crystal & symmetry & system & method & remark & result \\
\hline
lacunar spinel GeV$_4$S$_8$ & - & - & r²SCAN+U and PBEsol+U & signs depend on the cell's orientation & piezoelectric coefficient d$_{14}$ -3.3 pC/N; piezoelectric coefficient d$_{16}$ -0.9 pC/N; piezoelectric coefficient d$_{21}$ -1.7 pC/N; piezoelectric coefficient d$_{22}$ 0.7 pC/N; piezoelectric coefficient d$_{23}$ 0.9 pC/N; piezoelectric coefficient d$_{25}$ -3.6 pC/N \\
trigonal ThCu$_2$P$_2$ & P$\bar{3}$m1 & - & r²SCAN+rVV10 & - & shear modulus of elasticity 41 GPa; modulus of elasticity in tension 111 GPa \\
glassy AgSbSe (atomic ratio Ag:Sb:Se = 7:43:50) & - & - & r²SCAN+rVV10 & a learned potential made the glass & ⟨Z*⟩ of Ag 1.06 e; ⟨Z*⟩ of Sb 2.43 e; ⟨Z*⟩ of Se -2.25 e \\
Zr2Zn3 & Cmcm & - & r2SCAN meta-GGA & - & atomic volume 18 Å³ per atom \\
rhombohedral Be$_2$CdZn$_2$S$_5$ & R3m & pressure: 12 GPa & DFT (PBEsol) & without LO-TO splitting & highest Γ-point phonon frequency 694 cm-1 \\
tetragonal K$_3$O$_4$F & I4/mmm & - & SevenNet-l3i5 (machine-learned potential) & without LO-TO splitting & highest Γ-point phonon frequency 1173 cm-1 \\
F-43m ZnS(110) on Ia-3 Dy2O3(110) & - & - & r²SCAN+rVV10 with HSE06 band edges & 4f levels left out & valence band lineup (film measured from the substrate) 1.70 eV; conduction band lineup (film measured from the substrate) -0.388 eV \\
triclinic BaBeNpN$_3$ & P$\bar{1}$ & - & r2SCAN meta-GGA & - & abs(C$_Q$) for Be 1.20 MHz; frequency of the uppermost Be NQR line 0.636 MHz \\
triclinic Ba$_4$Ge$_2$Te$_5$Se$_3$ & P1 & - & r²SCAN+rVV10 & - & E_above_hull 14 meV/atom; E$_{coh}$ 4.08 eV per atom; crystal density 5.35 g/cc; formation enthalpy with spin-orbit coupling -1.390 eV per atom \\
orthorhombic Rb$_2$LiSrBr$_5$ & Cmc2$_1$ & - & r²SCAN+rVV10 & - & distance between the nearest lithium and bromine atoms 2.43 Å; distance between the nearest strontium and bromine atoms 2.97 Å; distance between the nearest rubidium and bromine atoms 3.34 Å \\
tetragonal LaRuNiP$_2$ & I$\bar{4}$m2 & - & HSE06 hybrid DFT & - & atomic volume 17 Å³ per atom \\
tetragonal ScInN$_2$ & I4$_1$/amd & - & PET-MAD-S 1.6+D3(BJ) (machine-learned potential) & - & frequency of the lowest Γ-point optical mode (negative values denote imaginary frequencies) 152.2 cm-1 \\
rhombohedral Ca$_3$Cd(CO$_3$)$_4$ & R32 & - & r2SCAN meta-GGA & - & E$_{form}$ -2.2 eV per atom \\
YCuTe2 & P3m1 & Y on Cu's site & r²SCAN+rVV10 with HSE06 band edges & further charges may be stable & full width at half maximum of the emission band at 300 K for hole capture at charge +1 0.23 eV \\
tetragonal Cd$_5$S$_3$Te$_2$ & I$\bar{4}$m2 & - & DFT (PBEsol) & - & atomic volume 28 Å³ per atom \\
orthorhombic CuZn$_6$Ga$_2$ & Immm & - & r2SCAN meta-GGA & - & Cu 3d contribution to N(E$_F$) in states per eV per Cu atom 0.049; Zn 3d contribution to N(E$_F$) in states per eV per Zn atom 0.011; Ga 4s contribution to N(E$_F$) in states per eV per Ga atom 0.053; Ga 4p contribution to N(E$_F$) in states per eV per Ga atom 0.57 \\